Calculated properties

With r²SCAN, we obtain for intermetallic TaTiCo6 [Pmm2, No. 25] (under biaxial strain of -1% in the (001) plane) (remark: doubtful) an electronic density of states near the Fermi level (within about 0.2 eV) of 0.762 states/eV per atom, a DOS spin polarization near EF of -44.76 %, a largest atomic spin magnetic moment of 1.606 μB, an E(ε) − E(0) of 2.726 meV per atom and a mean biaxial stress (tension positive) of -3.702 GPa.
With r2SCAN+U, we obtain for NiGeF6 [P-31c, No. 163] (300 K) a median mean free path of heat-carrying phonons of 36 nm, a median vg (heat carriers) of 2.8 km s⁻¹ and a median lifetime of heat-carrying phonons of 11 ps.
With r²SCAN, we obtain for Ca6AuGa5 [Cmmm] a C44 of 37.5 GPa, a C55 of 43.3 GPa and a C66 of 9.7 GPa.
Calculations on conduction-band electrons in Aurivillius-phase CaBi2Ta2O9 [Cmc21, No. 36] with HSE06 + SOC yield a maximum PF/τ at room temperature of 4.5 ×10¹⁰ W/(m K² s), a maximum PF/τ at 600 K of 14 ×10¹⁰ W/(m K² s) and a maximum PF/τ at 900 K of 26 ×10¹⁰ W/(m K² s).